Calculated properties

rhombohedral Sc₃Ti₅N₈ (#166) by DFT (r2SCAN) => energy above hull (E_hull) 8 meV/atom, E_coh 6.64 eV per atom, N(EF) 0.36 per eV per atom, γ_bare 13.4 mJ/(mol K²), density 5.01 g cm⁻³
hexagonal Zr₆IrSn₂ (#189) by DFT (r2SCAN) => energy above hull (E_hull) 4 meV/atom, E_coh 5.94 eV per atom, N(EF) 0.93 per eV per atom, γ_bare 19.62 mJ/(mol K²), density 8.18 g cm⁻³, energy of formation including the spin-orbit interaction -0.629 eV per atom